Simulation summary

r2SCAN predicts that Ga3Ir2PdTi3 [P-62m] has an electrical resistivity at 300 K of 163.7 uOhm cm. r2SCAN predicts that GeNbTa [P3m1] has an electrical resistivity at 300 K of 24.8 uOhm cm.